Computed values

- CaPtSi3 [I4mm], (100) surface: DFT-r2SCAN (remark: on (100), with the saddle 0.41 eV below the gas) r2SCAN activation energy for H2S dissociation from the gas phase 0.00 eV